DFT results

r2SCAN predicts that Ti6WRu5 [Immm, #71] has a N(EF) of 0.47 per eV per atom.
r2SCAN+SOC predicts that MgCuSn [F-43m] has a density of states within about 0.2 eV of the Fermi energy of 0.335 states/eV per atom and an average band velocity magnitude at EF of 9.977 10⁵ m/s.
r2SCAN+rVV10 predicts that LuCmTe3 [Cmcm] has an average QTAIM atomic volume of Lu of 15.6 Å³, a mean atomic basin volume of curium from Bader analysis of 22.1 Å³ and an average QTAIM atomic volume of Te of 39.7 Å³.
MACE-MPA-0 (machine-learned potential) predicts that Sr2MoH2 [Fmmm, #69] has a highest zone-center phonon frequency of the computed cell of 952.4 cm-1.
r2SCAN predicts that ordered Ba1.5Sr1.5BPO3 [P-6m2, #187] has a formation energy from the elements of -2.52 eV/atom.
r2SCAN+SOC predicts that Hf3Al2B4 [R32, #155] (uniaxial [1-100] strain of -1.6%) has a density of states within about 0.2 eV of the Fermi energy of 0.112 states/eV per atom, an energy relative to the unstrained structure of 2.974 meV atom⁻¹ and an axial stress under uniaxial loading (tensile positive) of -4.855 GPa.
PET-MAD-S 1.6+D3(BJ) (machine-learned potential) gives ordered Sn0.3Ge0.1Si0.6 [R3m, #160] a Hill shear modulus of 36.47 GPa, a VRH Young's modulus of 92.05 GPa, a C11 of 115.3 GPa, a C12 of 39.47 GPa, a C13 of 34.19 GPa and a C33 of 134.5 GPa.
HSE06 + SOC predicts that holes in Hg2P3Cl [C2/c] has a Seebeck coefficient α for a doping density of 1e+18/cm³ at 600 K of 590 μV K⁻¹, a Seebeck coefficient α for a doping density of 1e+19/cm³ at 600 K of 392 μV K⁻¹, a Seebeck coefficient α for a doping density of 1e+20/cm³ at 600 K of 206 μV K⁻¹ and a Seebeck coefficient α for a doping density of 1e+21/cm³ at 600 K of 82 μV K⁻¹.
r2SCAN+rVV10 predicts that Rb2AgVS4 [Fddd] has a C11 of 66.7 GPa, a C12 of 14.9 GPa, a C13 of 9.6 GPa, a C22 of 30.3 GPa, a C23 of 12.7 GPa and a C33 of 31.6 GPa.
r2SCAN gives V3Zn6Al2Ga [C2/m, #12] ((001) in-plane biaxial strain of -2.25%) a volume of 13.3 A^3/atom.
r2SCAN+rVV10 predicts that Rb2CuInCl6 [Fm-3m, #225] has a Rb 4p electron count per atom (filled states) of 6.0, a band center ε_4p − E_VBM of occupied Rb states of -10.70 eV, a Cu 3d electron count per atom (filled states) of 9.8, a band center ε_3d − E_VBM of occupied Cu states of -0.85 eV, an In 5s electron count per atom (filled states) of 0.9 and a band center ε_5s − E_VBM of occupied In states of -7.81 eV.
r2SCAN predicts that Mn3Fe2RhAs3 [Amm2, #38] has a product of resistivity and electron mean free path along the least favourable axis of 29.1 ×10⁻¹⁶ Ω m² and a transport spin polarisation of 47 %.
r2SCAN+rVV10 gives the Ni(100)/NiGe(001) interface a separation work of 3.77 J m⁻², a closest atomic contact across the interface of 2.27 Å and a work function difference (Ni minus NiGe) of 0.47 eV.
r2SCAN gives LaZn3 [Cmcm, #63] a shortest Zn–Zn distance of 2.49 Å and a shortest La–Zn bond length of 3.10 Å.
r2SCAN predicts that Hf4Pt3Au [Pm] has an avg. NN distance at the Au site (9 neighbors) of 2.863 Å.
PBEsol gives InGa2Sc3N6 [Amm2, #38] ((001) in-plane biaxial strain of +1%) a me* of 0.09 m0.
r2SCAN+rVV10 predicts that the Bi2Te2Se(0001)/Te(10-10) interface has a separation work of 0.23 J m⁻² and a closest atomic contact across the interface of 3.53 Å.
r2SCAN gives Sr2LuPO6 [Fm-3m] (started as Fm-3m) a theoretical electronic band gap of 5.61 eV.
r2SCAN+rVV10 gives magnesium telluromolybdate [P2_12_12, #18] a highest phonon frequency ω_max of 986 cm-1, a highest zone-centre LO frequency of 986 cm-1, a phonon band centre of 378 cm-1, a Debye temperature ΘD based on the mean phonon frequency ⟨ω⟩ of 725 K, a width of the largest phonon bandgap of 130 cm-1 and a zero-point energy of 70.3 meV atom⁻¹.
r2SCAN+rVV10 gives GeSb6S10 [R-3m, #166] (1.5 GPa) a relative change in volume ΔV/V0 of -3.516 %.
r2SCAN predicts that V2Fe3Ge2 [R3m, #160] has a mh (∥ ab) of 1.4 m0 and a m*h,∥c of 2.2 m0.
r2SCAN predicts that the (100) surface of Ca4Ni3C5 [C2/m] (ending in Ca over C) has a vacuum work function of 2.57 eV.
r2SCAN predicts that Pt7InSn2Bi2 [I4/mmm, #139] has a real permittivity ε′ at 633 nm of -5.4 and an ε2 at 633 nm of 25.
r2SCAN gives KSb4F13 [I-4, #82] a total (electronic + ionic) dielectric constant of 15.4.